compound & space group & theory & result \\
\hline
orthorhombic MoNi$_{14}$Rh & Amm2 & DFT-r2SCAN & states at the Fermi level per eV per atom of its element (Mo 4d) 1.08; states at the Fermi level per eV per atom of its element (Ni 3d) 1.10; states at the Fermi level per eV per atom of its element (Rh 4d) 0.59 \\
cubic SiP$_{4}$Se$_{8}$ & F-43m & the RPA on formation and cohesion (on r2SCAN's orbitals) & cohesive energy by the RPA 2.84 eV per atom; formation energy by the RPA -0.01 eV per atom \\
RbSbF6 & R-3 & DFT-r2SCAN & strongest infrared line 634 cm-1; strongest infrared line's intensity 523 km/mol; total infrared intensity 1219 km/mol; highest polar longitudinal frequency 680 cm-1 \\
C2H9CoNO7P2 & P-1 & r2SCAN+U+rVV10 & quadrupole coupling size (Co) 90.8 MHz; highest NQR line (Co) 18.6 MHz \\